First-principles data

When Th2Zn17 (R-3m) is calculated with DFT-r2SCAN, the electronic density of states N(E_F) with SO coupling is 0.21 per eV per atom. We ran rVV10 on tetragonal Al2FeIr2MnZr2 (P-4m2, no. 115) and found that its computed E_g is 0.00 eV. We ran DFT-r2SCAN on monoclinic magnesium hafnium zirconium nitride Mg3HfZr2N6 (C2/m, no. 12) and found that its vibrational contribution to the free energy at 50 K is 68 meV per atom, its vibrational contribution to the free energy at 100 K is 67 meV per atom, its vibrational contribution to the free energy at 200 K is 60 meV per atom, its vibrational contribution to the free energy at 298 K is 46 meV per atom, its vibrational contribution to the free energy at 600 K is -34 meV per atom and its vibrational contribution to the free energy at 1000 K is -195 meV per atom. When Mg2Si (Fm-3m) is measured, the density is 1.94 g/cm³ (cubic, 298 K). When antifluorite Mg2Si is calculated with DFT-r2SCAN, the density ρ is 2.01 g cm⁻³, the signed distance to the hull of all other phases (positive above) is -87 meV per atom and the E_coh per atom is 2.90 eV atom⁻¹. When tetragonal AgCmTe2 (P-421m, no. 113) is calculated with r²SCAN+rVV10, the energy separation to the next valence band of the same spin is 0.05 eV. We ran DFT-r2SCAN on Y2Re3Al (P63/mmc) and found that its nearest-neighbour Re–Re distance is 2.61 Å, its minimum Re–Al interatomic distance is 2.76 Å and its minimum Y–Re interatomic distance is 3.14 Å. When AgMnRhCl6 (P-31c) is calculated with r²SCAN+U, the energy separation to the next valence band of the same spin is 0.00 eV. We ran DFT-r2SCAN on monoclinic intermetallic La8RuCu2 (C2/m, no. 12) and found that its n(La 5d) per atom summed over filled states is 2.3, its occupied La 5d band center relative to the Fermi level is -1.30 eV, its n(La 4f) per atom summed over filled states is 0.1, its occupied La 4f band center relative to the Fermi level is -1.17 eV, its n(Ru 4d) per atom summed over filled states is 7.3 and its occupied Ru 4d band center relative to the Fermi level is -2.06 eV. We ran DFT-r2SCAN on orthorhombic intermetallic ScRh3Ga2 (Cmmm, no. 65) and found that its real part ε_1 of the complex permittivity for 633 nm light is 5.4 and its absorptive part ε_2 of the complex permittivity for 633 nm light is 17. When monoclinic F4H7Mg6NO10 (P21, no. 4) is calculated with the Bethe-Salpeter equation (on r²SCAN's bands), the lowest singlet exciton binding energy from the Bethe–Salpeter equation is 3.976 eV, the energy of the first non-dark singlet exciton relative to the lowest singlet is 3342 meV and the singlet–triplet energy gap ΔE_ST is 505.3 meV. We ran r²SCAN with HSE06 band edges on a Rh monovacancy in monoclinic O6RhSbSr2 (P21/c, no. 14) (under the most favorable growth conditions for the defect) (remark: further charges may be stable) and found that its formation energy (charge -2, Fermi level at VBM) is 5.31 eV and its formation energy (charge -3, Fermi level at VBM) is 6.05 eV. When cubic intermetallic TaMo15 (Pm-3m, no. 221) is calculated with DFT-r2SCAN, the shear modulus G is 123 GPa, the Young's modulus of elasticity is 321 GPa, the Poisson ratio (ν) is 0.30, the density ρ is 10.7 g cm⁻³, the B is 268 GPa and the universal anisotropy index A^U is 0.26.